Computed values

PdFeO2 (#166)
functional: PET-OMat-S (machine-learned potential)
cell volume (hexagonal axes): 144.5 Å³
number of formula units Z: 3

CaIrO3 (#63)
functional: SevenNet-l3i5 (machine-learned potential)
cell volume (Z = 4): 233.4 Å³
volume per atom: 11.67 Å³

YFe3 (#166)
functional: SevenNet-l3i5 (machine-learned potential)
cell volume (hexagonal axes): 554.3 Å³
number of formula units Z: 9

cubic ScN
functional: PET-MAD-S 1.6 (machine-learned potential)
cell volume: 89.85 Å³
number of formula units Z: 4

YPtSi (#44)
functional: r2SCAN meta-GGA
cell volume: 226.2 Å³
number of atoms in the cell: 12

MgTeMoO6 (#18)
functional: r2SCAN+rVV10
cell volume: 231.5 Å³
number of formula units Z: 2

CaTiSb(PO4)3 (#161)
functional: r2SCAN meta-GGA
cell volume (hexagonal axes, 108 atoms): 1471 Å³

Ag2ZnSiSe2Te2 (#5)
functional: MACE-MPA-0 (machine-learned potential)
cell volume: 445.9 Å³
number of formula units Z: 2
volume per atom: 27.87 Å³